Simulation summary

A sheet of Pt3Se4Te2 (P3m1) (1 layer) was studied in PBE+D3(BJ), where its energy of cleavage equals 0.83 J/m^2.
orthorhombic CaF₇RbZr (Cmcm, no. 63) was studied in r2SCAN, where its theoretical E_gap equals 6.87 eV.
Within PBE, monoclinic B₂Hf₄O₁₁ (C2, no. 5) is found to have a magnetic moment of 0.00 μB/atom.
Within PBEsol, cubic K3Bi (Fm-3m) is found to have a min. optical phonon freq. at Γ (imag. as negative) of 54.00 1/cm.
Within PBEsol, wurtzite AlAs is found to have a bulk modulus of 72 GPa. When AlAs (zincblende, F-43m) is measured, the bulk modulus is 77 GPa.
Within MS2, zinc-blende SnC (F-43m) is found to have a directionally averaged hole effective mass (harmonic mean) of 0.165 m_0.
monoclinic AlBGaInP₄ (Pm, no. 6) was studied in PBEsol, where its directionally averaged hole effective mass (harmonic mean) equals 0.252 m_0 and its formation energy referenced to the Amm2 phases of InGa₂AlP₄ and InB₂AlP₄ equals 20.70 meV/atom.
Within HSE06@PBE, zinc-blende GaP (F4̄3m, no. 216) ((001) biaxial strain, ε = +1%) is found to have a theoretical direct gap E_g,dir of 2.615 eV. As measured, unstrained GaP (F-43m) has a smallest direct gap of 2.77 eV (E0 transition).